Calculated properties

compound & space group & method & result \\
\hline
Bi4O4Se3 & Cm & r²SCAN & unit cell volume 438.2 Å³; number of formula units Z 2 \\
CSi3 & P-4m2, #115 & GGA-PBEsol & unit cell volume 58.29 Å³; number of formula units Z 1 \\
LaPtGe & I41md, #109 & GGA-PBE & unit-cell volume (Z = 4) 280.2 Å³ \\
1T-PdSe2 & P-3m1 & rVV10 & conventional cell volume 63.00 Å³; number of atoms in the cell 3 \\
NbPd3Te3 & P63/mcm, #193 & r2SCAN+rVV10 & unit-cell volume 318.8 Å³; number of atoms in the cell 14 \\
K2CrBr4 & P-1, #2 & r2SCAN+rVV10 & cell volume V 207.3 Å³; number of atoms in the cell 7; volume per atom 29.62 Å³ \\
Ba5(BO3)3F & Pnma & r²SCAN & cell volume 1182 Å³; number of atoms in the cell 72 \\
Mn2As (dimanganese arsenide) & P4/nmm, #129 & r²SCAN & unit-cell volume (Z = 2) 94.14 Å³ \\
rhombohedral gallium trifluoride & - & HSE06+D3 & conventional cell volume (hexagonal axes, 24 atoms) 279.4 Å³ \\
MnPd2Pb & Fm-3m, #225 & HSE06 & volume of the unit cell (16 atoms) 279.5 Å³ \\
HfTiSe2Te2 & Pm, #6 & HSE06+D3(BJ) & cell volume V (6 atoms) 144.9 Å³ \\
Hf2NbFe & P3m1, #156 & r²SCAN & cell volume 1385 Å³; number of atoms in the cell 76; volume per atom 18.23 Å³ \\
Hf3ZrN4 & Pm-3m, #221 & SevenNet-l3i5 (machine-learned potential) & volume of the conventional unit cell (8 atoms) 94.49 Å³ \\
K2HgSnI6 & P4/mmm, #123 & MACE-MPA-0 (machine-learned potential) & unit cell volume 459.8 Å³; number of formula units Z 1 \\
MgHfPd2 & Fm-3m, #225 & r2SCAN-L & cell volume V 273.4 Å³; number of atoms in the cell 16 \\
FeCoNi6 & P4/mmm, #123 & HSE06 & unit cell volume (Z = 1) 89.42 Å³ \\